Computed values

TlCrSnBr<sub>6</sub> in P312, No. 149 was studied in r2SCAN+U+rVV10, where its unit-cell volume equals 301.5 Å³, its number of atoms in the cell equals 9 and its volume per atom equals 33.50 Å³. Within r²SCAN, ZrZnAl2 in P4/mmm is found to have a unit-cell volume of 66.84 Å³ and a number of formula units Z of 1. Within r²SCAN, MnRhAl<sub>2</sub> in P4/mmm, No. 123 is found to have a unit-cell volume (4 atoms) of 53.64 Å³ and a volume per atom of 13.41 Å³. CsLaTe2 in C2/m was studied in HSE, where its unit-cell volume (Z = 2) equals 348.7 Å³. Within r²SCAN, Ca<sub>2</sub>Pd<sub>6</sub>SiP in Pmmn, No. 59 is found to have a unit-cell volume (Z = 2) of 373.2 Å³. CuMnO<sub>2</sub> in C2/m, No. 12 was studied in r2SCAN+U, where its unit-cell volume (8 atoms) equals 92.64 Å³. Within r2SCAN+rVV10, TlPb<sub>2</sub>ScS<sub>4</sub> in Cmmm, No. 65 is found to have a unit-cell volume of 394.6 Å³ and a number of formula units Z of 2. Within PET-MAD-S 1.6 (machine-learned potential), Ga2B3N3Sb2 in Cm is found to have a unit-cell volume of 273.5 Å³ and a number of atoms in the cell of 20. Within r²SCAN, Dy3SbO6 in I213 is found to have a unit-cell volume of 1209 Å³, a number of atoms in the cell of 80 and a volume per atom of 15.11 Å³. Cr<sub>23</sub>C<sub>6</sub> in Fm-3m, No. 225 was studied in optB88-vdW, where its unit-cell volume (116 atoms) equals 1169 Å³. Within HSE, CsCuTe in P63/mmc is found to have a unit-cell volume (6 atoms) of 205.5 Å³ and a volume per atom of 34.25 Å³. GaAlAsP in I2<sub>1</sub>2<sub>1</sub>2<sub>1</sub>, No. 24 was studied in r²SCAN, where its unit-cell volume equals 345.2 Å³ and its number of atoms in the cell equals 16. LaZnGa in Ima2 was studied in r²SCAN, where its unit-cell volume (12 atoms) equals 270.4 Å³. Within LDA, titanium monosulphide in I4<sub>1</sub>md, No. 109 is found to have a unit-cell volume (Z = 4) of 111.9 Å³. Sr2PdP in P21/m was studied in r2SCAN+rVV10, where its unit-cell volume (Z = 2) equals 211.8 Å³. MgSnSi<sub>2</sub>O<sub>7</sub> in C2, No. 5 was studied in rigid-ion Morse (force field), where its unit-cell volume (Z = 2) equals 253.9 Å³ and its volume per atom equals 11.54 Å³. hexagonal close-packed zinc metal was studied in MS2, where its unit-cell volume equals 27.91 Å³ and its number of atoms in the cell equals 2. Within SevenNet-0 (machine-learned potential), Cd<sub>5</sub>S<sub>3</sub>Se<sub>2</sub> in Cm, No. 8 is found to have a unit-cell volume of 553.6 Å³, a number of formula units Z of 2 and a volume per atom of 27.68 Å³. Within HISS, RhLiCu4 in F-43m is found to have a unit-cell volume (24 atoms) of 308.5 Å³ and a volume per atom of 12.86 Å³. Within r2SCAN+rVV10, Zn<sub>2</sub>OTe in Cm, No. 8 is found to have a unit-cell volume of 1007 Å³ and a number of formula units Z of 12. Within r²SCAN, TiNbSiGe in Pmm2, No. 25 is found to have a unit-cell volume (Z = 2) of 126.6 Å³ and a volume per atom of 15.83 Å³. Within r²SCAN, Zr₂TlN MAX phase is found to have a unit-cell volume of 141.5 Å³ and a number of formula units Z of 2. Within BEEF-vdW, In<sub>2</sub>HfN<sub>2</sub> in R-3m, No. 166 is found to have a unit-cell volume (hexagonal axes, 15 atoms) of 278.2 Å³. Within GGA-PBEsol, RuPd<sub>2</sub>NiSi<sub>8</sub> in Cm, No. 8 is found to have a unit-cell volume of 354.4 Å³ and a number of atoms in the cell of 24.